Be2Si2AsP3 (C2) | r²SCAN + spin-orbit coupling | Seebeck coefficient α (undoped, direction of maximum σ, T = 900 K): -44 uV/K | intrinsic thermopower along the second most conductive direction at 900 K: 57 uV/K | undoped Seebeck coefficient along the third-best conducting direction at 900 K: 40 uV/K
TlScS₂ (P6₃/mmc), temperature: 300 K | DFT-r2SCAN | lattice thermal conductivity (κ_l) along [100]: 2.9 W/(m K) | lattice thermal conductivity along the b axis: 2.9 W/(m K) | lattice thermal conductivity along [001]: 1.2 W/(m K)
WPd₂Ag (P4/mmm) | DFT-r2SCAN | N(E_F): 0.47 per eV per atom
BaSi6 on Si(001), with segregated Sn | DFT-r2SCAN | energy per unit interface area: 0.13 J m-2
Ca₂PtZn₇ (P4̄m2) | DFT-r2SCAN | N(E_F): 0.42 per eV per atom
LaCuO₃(011̄2) [R3̄c] grown on Na₃AgO₂(001) [Ibam] | r²SCAN+rVV10 (remark: this method failed a lab check: work of separation) | ideal work of separation (W_sep): 1.56 J m-2
Mg4MnSe2Te3 (Imm2), on the lattice of Cd4MnSe2Te3 | PET-OMat-S (machine-learned potential) | lowest ω_opt(Γ) (< 0 if imaginary): 39.58 1/cm
ordered ZrS₀.₅Se₀.₅Te (Pm) | rVV10 | density of states within about 0.2 eV of the Fermi energy: 0.212 states/eV per atom | polycrystalline shear modulus in the Voigt-Reuss-Hill approximation: 19.14 GPa | Young's modulus (Voigt–Reuss–Hill average): 47.74 GPa | ν_H: 0.247
TaPt₃Cu (C2/c) | DFT-r2SCAN | reflection dip wavelength λ_dip: 410 nm | dip reflectivity R_dip: 50 %
Pd₄AuAl (C2/m) | DFT-r2SCAN | N(E_F): 0.38 per eV per atom
Cs₄Np₃VS₈ (R3̄m) | r²SCAN+rVV10 | V–S nearest-neighbor distance: 2.67 Å | Np–S nearest-neighbor distance: 2.78 Å | Cs–S nearest-neighbor distance: 3.42 Å
Hg₂In₃ (R3̄m) | r²SCAN, for the best-conducting or the mean polarisation | energy of the first plasmon for the polarisation of highest conductivity or averaged over polarisations: 9.87 eV
Rb2Cd5As4 (Cmcm) | r²SCAN+rVV10 | heat of formation: -0.40 eV/atom
Sr2YAlTe5 (Cmc21) | r²SCAN+rVV10 | first-order pressure coefficient of the electronic gap: -104 meV/GPa | theoretical change in band gap per unit volumetric strain: 3.63 eV | theoretical slope of the minimum direct gap vs. ln(V/V_0): 3.22 eV | bulk modulus: 34.8 GPa
CaY₂Te₄ (C2/m) | r²SCAN+rVV10 | bulk modulus K: 32 GPa
Rb3HI2 (P-3m1) | r²SCAN+rVV10 | ab-plane hole mass: 7.5 mₑ